La3Ce4O10Te2 (space group I4mm) by PBE → E_f -3.18 eV per atom